- triclinic Cr3MgO24S6 (No. 1): HSE maximum absolute local magnetic moment on Cr (atomic-sphere integration) 2.45 μB
- orthorhombic BaF4Mn (No. 36): B3LYP aggregate shear modulus 22.7 GPa, orientation-averaged Young's modulus 60.0 GPa, polycrystalline Poisson's ratio ν 0.321, elastic constant C11 127 GPa, elastic constant C12 35.7 GPa, elastic constant C13 56.6 GPa
- trigonal Se2Te4Ti3 (No. 156): r²SCAN+rVV10 unscreened Drude plasma frequency ħω_p 2.28 eV, lowest principal unscreened plasma frequency 0.44 eV, energy of the lowest plasmon mode 6.32 eV, total solar absorptance of an opaque surface 56 %, visible light transmittance of a 10 nm film 45 %, hyperbolic window width 0.06 eV
- hexagonal C2Cr4GeS (No. 187): r²SCAN magnetic moment 0.00 μB/atom
- trigonal ordered Sn0.0625Ge0.75Si0.1875 (No. 156), under biaxial strain of -3% in the (0001) plane: DFT-LDA volume 21.4 Å³ per atom
- orthorhombic GaNi2Ta2 (No. 65): r²SCAN ε2^inter(3 eV) 17, ε2^inter(5 eV) 13
- trigonal MgCl2(0001)/tetragonal PtS(110) interface, lattice match 2: r²SCAN+rVV10 work of separation per unit area 0.241 J/m2, shortest film–substrate distance 3.33 Å, interfacial dipole energy -0.189 eV
- amorphous tin indium silicon oxide (Sn0.8In0.12Si0.08O1.94): r²SCAN+rVV10 (remark: a learned potential made the glass; this method failed its lab check; its conductivities tend to be low) harmonic (Allen-Feldman) thermal conductivity at 600 K 0.873 W m-1 K-1
- tetragonal Ga2GeMgN4 (No. 121), nitrogen vacancy: r²SCAN with HSE06 band edges transition level ε(3+/2+) measured from the VBM 0.29 eV, transition level ε(3+/2+) measured down from the CBM 3.14 eV, transition level ε(2+/1+) measured from the VBM 0.47 eV, transition level ε(2+/1+) measured down from the CBM 2.95 eV, transition level ε(1+/0) measured from the VBM 2.81 eV, transition level ε(1+/0) measured down from the CBM 0.62 eV
- rhombohedral AgAlS2 (No. 160): LAK optical transition energy (median) 6.653 eV
- hexagonal PPd6Sb2 (No. 189): r²SCAN DOS at EF with SOC 0.54 per eV per atom
- rhombohedral BO2Rb (No. 167): r²SCAN formation energy -2.44 eV per atom [measured: formation enthalpy -971 kJ/mol (298 K)]
- Ba2Cu2US5 (C2/m): r²SCAN volume magnetization μ0M 0.099 T
- monoclinic CsF8Pu2 (No. 12): r²SCAN+U EFG Vzz (Cs) -1.12 ×10²¹ V/m², quadrupole asymmetry parameter for cesium 0.05, magnitude of e²qQ/h at the Cs site 0.093 MHz, highest NQR transition frequency for Cs 0.020 MHz
- HgZn2Te3 (Imm2), (010) surface, 19.7 Å film: SCAN surface ionization potential 5.08 eV
- triclinic ordered HgSe0.5S0.5 (No. 1): DFT-LDA (remark: doubtful: it includes the strain energy of another functional's geometry) formation energy -0.18 eV per atom
- tetragonal Ag2GaInTe4 (No. 121): r²SCAN+rVV10 volume 31.7 Å³ per atom
- cubic Co6PtSc12 (No. 204): r²SCAN magnetic moment 0.02 μB/atom
- F-43m ZnSe(100) on F-43m GaP(100), fit 2: r²SCAN+rVV10 shortest cross-interface distance d_min 2.30 Å
- tetragonal ordered Ba0.5Sr0.5S (No. 123): r²SCAN+rVV10 shear modulus G 30.3 GPa, Young's modulus E 75.5 GPa, Poisson's coefficient ν 0.25, density 3.98 g/cm3, inverse volume compressibility 49.9 GPa, A^U 0.79
- beta-Cl4Re (No. 13): r²SCAN+rVV10 hole effective mass along b 8.2 m₀, c-axis hole effective mass 9.1 m₀, mh* (⊥ bc plane) 33 m₀
- monoclinic Ba2CaLaS4 (No. 10): r²SCAN+rVV10 S 3p-band center vs. EF (occupied states) -4.05 eV
- NaLi3Sr2Te4 (Cm): GGA-PBEsol (remark: without LO-TO splitting) highest optical phonon frequency at Γ 313 cm^-1
- trigonal Au2BaCaIn2 (No. 164): r²SCAN DOS at EF with SOC 0.78 per eV per atom
- Y2Rh2Si3 (Cmcm): r²SCAN (remark: metallic, and in good metals electrons carry most of the heat) B/G ratio 1.81, vl 6.14 km s⁻¹, transverse sound velocity 3.46 km s⁻¹, mean sound velocity vm 3.85 km s⁻¹, Debye temperature θD 441 K, minimal lattice thermal conductivity (k_min) 1.1 W m-1 K-1
- hexagonal CoFe3Zr2 (No. 194): r²SCAN μ_Zr -0.58 μB, μ_Fe 2.65 μB, μ_Co 1.82 μB
- hexagonal CrHf6In2 (No. 189): r²SCAN occupation n_5p per In atom 2.5, In 5p-band center vs. EF (occupied states) -2.37 eV
- Rb2Pt3S4 (Fmmm), S vacancy: r²SCAN+rVV10 with HSE06 band edges emission FWHM at 300 K for electron capture in charge state +1 0.23 eV
- NaHoSe2 (R-3m), temperature: 300, grain: 20: Boltzmann equation in r²SCAN directionally averaged lattice thermal conductivity κL at 300 K from the r2SCAN phonon BTE 3.35 W m-1 K-1, worst-direction phonon thermal conductivity kph at 300 K (Boltzmann transport, r2SCAN) 1.41 W m-1 K-1, r2SCAN Boltzmann-transport lattice thermal conductivity anisotropy (highest/lowest direction) at 300 K 3.07, r2SCAN BTE mode-averaged phonon linewidth normalized by frequency at 300 K 1.78 %, relative coherence contribution to the lattice thermal conductivity at 300 K (BTE, r2SCAN) 3.30 %, average lattice thermal conductivity at 300 K for a grain size of 20 nm (r2SCAN) 1.83 W m-1 K-1
- monoclinic Fe2Na3O6Sb (No. 12): r²SCAN+U mean net atomic charge of Na from Bader analysis 0.87 e, mean net atomic charge of Fe from Bader analysis 1.42 e, mean net atomic charge of Sb from Bader analysis 2.96 e, mean net atomic charge of O from Bader analysis -1.40 e
- tetragonal ordered NiGa0.5Al0.5 (No. 123): r²SCAN+rVV10 volume 11.7 Å³ per atom
- orthorhombic Pt5W (No. 65): r²SCAN computed band gap including spin-orbit coupling 0.00 eV